Simulation summary

r²SCAN gives CuMg2GaS4 in Pmn2_1 a unit cell volume (Z = 2) of 330.2 Å³.

r2SCAN+rVV10 gives RbTl3Ce2Se6 in C2/m a volume of the unit cell of 751.4 Å³ and a number of formula units Z of 2.

r2SCAN+rVV10 predicts that CuSn2Bi3 in P4/mmm has a cell volume of 159.5 Å³, a number of formula units Z of 1 and a volume per atom of 26.59 Å³.

HSE gives AgTaTeO6 in P312 a cell volume (9 atoms) of 128.2 Å³.

GGA-PBE predicts that KY(TeO3)2 in Pnma has a unit cell volume of 750.0 Å³ and a number of atoms in the cell of 40.

HSE gives Na4BaAs2 in R-3m a cell volume (hexagonal axes) of 568.0 Å³, a number of atoms in the cell of 21 and a volume per atom of 27.05 Å³.

MACE-MPA-0+D3(BJ) (machine-learned potential) gives C4H12Cl6O4Ta2 in P-1 a unit cell volume (28 atoms) of 395.6 Å³.

r²SCAN gives Ca5Ga2 in Ibam a conventional cell volume (Z = 4) of 843.6 Å³.

MACE-MPA-0 (machine-learned potential) gives TiP in Fm-3m a cell volume V of 119.7 Å³ and a number of formula units Z of 4.

MACE-MPA-0 (machine-learned potential) predicts that CaPbC2O6 in R-3 has a unit cell volume (hexagonal axes, Z = 3) of 419.1 Å³ and a volume per atom of 13.97 Å³.

GGA-PBEsol gives InN in F-43m a cell volume of 123.5 Å³ and a number of formula units Z of 4.

r²SCAN gives Co3Ni2Rh in Fddd a volume of the unit cell (Z = 8) of 544.8 Å³ and a volume per atom of 11.35 Å³.

PET-OMAD-S (machine-learned potential) gives PtNiSi2 in Pmc21 a unit cell volume (Z = 2) of 106.6 Å³.

r²SCAN predicts that CuAu2Zn3 in P4/mmm has a cell volume of 87.54 Å³ and a number of formula units Z of 1.

Tersoff (force field) gives SiO2 in P212121 a cell volume of 367.3 Å³, a number of atoms in the cell of 24 and a volume per atom of 15.31 Å³.

rev-vdW-DF2 gives AgBi in Pmma a volume of the unit cell (8 atoms) of 197.6 Å³.

GGA-PBEsol predicts that Hf3ZrS8 in Pmmm has a cell volume V (12 atoms) of 231.3 Å³ and a volume per atom of 19.28 Å³.

r²SCAN gives Ga4SnSb2Te in I-42m a cell volume (Z = 2) of 470.6 Å³ and a volume per atom of 29.41 Å³.

r2SCAN+U gives Sr2FeAlO5 in Ima2 a cell volume of 460.1 Å³ and a number of formula units Z of 4.

r²SCAN gives SrAlVO5 in C2/c a unit cell volume (Z = 4) of 392.0 Å³.

r²SCAN predicts that TlSc4S3 in P6_3/mmc has a unit cell volume of 310.4 Å³ and a number of formula units Z of 2.

HISS predicts that Sc2Si3Ge in R-3m has a cell volume (hexagonal axes) of 298.8 Å³, a number of formula units Z of 3 and a volume per atom of 16.60 Å³.

HISS gives TaTiAu8 in Cmmm a unit cell volume of 346.4 Å³ and a number of formula units Z of 2.

r²SCAN gives PtPb in P6_3/mmc a unit cell volume of 89.28 Å³ and a number of atoms in the cell of 4.